[r2SCAN] Sr2Bi2Ti2OF2 (I4/mmm): CV at 50 K = 64.8 J/(mol K), CV at 100 K = 131.4 J/(mol K), CV at 200 K = 188.1 J/(mol K), CV at 298 K = 206.1 J/(mol K), CV at 600 K = 219.6 J/(mol K), CV at 1000 K = 222.3 J/(mol K)
[PBEsol+DMFT] PdO2F (C2221), on the lattice of NiO2F: Sommerfeld coefficient = 12.204 mJ/(mol K²)
[r²SCAN+rVV10] Rb2Pa2PuSe6 (C2/m): E_hull = 26 meV per atom, cohesive energy (E_coh) = 4.89 eV per atom, DOS at the Fermi level = 0.37 per eV per atom, γ_band = 9.5 mJ/(mol K²), theoretical density = 5.96 g/cm^3, formation enthalpy with spin-orbit coupling = -1.662 eV per atom
[r2SCAN] Y4CNS2 (P2/m): E_hull = 14 meV per atom, cohesive energy (E_coh) = 6.20 eV per atom, DOS at the Fermi level = 0.21 per eV per atom, γ_band = 3.92 mJ/(mol K²), theoretical density = 5.05 g/cm^3
[PBEsol+DMFT] IrCo2Ni8 (C2/m), -3% uniaxial strain along [010]: Sommerfeld coefficient = 157.4 mJ/(mol K²)
[r2SCAN] Cu3TiTe2S2 (Cmm2): E_hull = 62 meV per atom, cohesive energy (E_coh) = 3.93 eV per atom, DOS at the Fermi level = 0.49 per eV per atom, γ_band = 9.28 mJ/(mol K²), theoretical density = 5.08 g/cm^3, formation enthalpy with spin-orbit coupling = -0.579 eV per atom
[r2SCAN] ScMg2Al (Cmcm): E_hull = 41 meV per atom, cohesive energy (E_coh) = 2.96 eV per atom, DOS at the Fermi level = 0.57 per eV per atom, γ_band = 5.36 mJ/(mol K²), theoretical density = 2.45 g/cm^3
[PBEsol+DMFT at 600 K with a fixed double counting] Sc3Co2Ge3 (Cmcm): proportion of states on the magnetic ions at the poorer edge of the DMFT band gap, defined as 0 if the gap is absent or set by a broad band = 0.00 %, electronic heat capacity coefficient by DMFT = 15.36 mJ/(mol K²)
[PBEsol+DMFT] Ir2Pt3Ni2 (R3m): Sommerfeld coefficient = 25.641 mJ/(mol K²)
[r²SCAN+rVV10] CaCoSi (P4/nmm): E_hull = 19 meV per atom, cohesive energy (E_coh) = 4.48 eV per atom, DOS at the Fermi level = 0.48 per eV per atom, γ_band = 3.36 mJ/(mol K²), theoretical density = 3.75 g/cm^3
[PBEsol+DMFT] Ta3NbW4 (Cmmm): Sommerfeld coefficient = 13.848 mJ/(mol K²)
[r²SCAN+U] KCr2ThO8 (C2): DOS at the Fermi level = 0.39 per eV per atom, γ_band = 11.0 mJ/(mol K²), theoretical density = 3.78 g/cm^3, formation enthalpy with spin-orbit coupling = -2.388 eV per atom, Fermi-level DOS including spin-orbit effects = 0.39 per eV per atom
[r2SCAN] InAlSn2 (P4/mmm): E_hull = 199 meV per atom, cohesive energy (E_coh) = 2.93 eV per atom, DOS at the Fermi level = 0.43 per eV per atom, γ_band = 4.08 mJ/(mol K²), theoretical density = 6.41 g/cm^3, formation enthalpy with spin-orbit coupling = 0.203 eV per atom
[r2SCAN] CoPd4Pt3 (C2/m): E_hull = 48 meV per atom, cohesive energy (E_coh) = 4.80 eV per atom, DOS at the Fermi level = 1.00 per eV per atom, γ_band = 18.80 mJ/(mol K²), theoretical density = 15.06 g/cm^3, formation enthalpy with spin-orbit coupling = -0.029 eV per atom
[r2SCAN] La3Pd4Ge4 (Immm), temperature: 1450, phases: both: H_liquid − H_crystal at T = 1450 K (AIMD) = 197 kJ/mol, first-principles MD volume change ΔV/V_cryst on going from the crystalline to the molten state at 1450 K = 5.3 %, liquid density at 1450 K from ab initio molecular dynamics = 7.18 g/cm^3, mean atomic diffusivity D in the liquid phase (AIMD, 1450 K) = 1.7 10⁻⁵ cm²/s, AIMD DOS at EF of the melt at 1450 K = 0.51 per eV and atom, V_cryst (AIMD, 1450 K) = 22.64 Å³ per atom
[PBEsol+DMFT] TiIrGe (P-6m2): Sommerfeld coefficient = 5.400 mJ/(mol K²)